## Hf2TcPd (Fm-3m)
r2SCAN results
unit cell volume (16 atoms): 280.6 Å³
volume per atom: 17.54 Å³

## HfTaS2Se2 (Cm)
r²SCAN+rVV10 results
unit cell volume (Z = 2): 264.9 Å³

## CsCl-type rubidium bromide
LDA results
unit cell volume (Z = 1): 62.67 Å³

## MgSn2Zn3O6 (P4mm)
r²SCAN+rVV10 results
unit cell volume: 180.7 Å³
number of formula units Z: 1
volume per atom: 15.06 Å³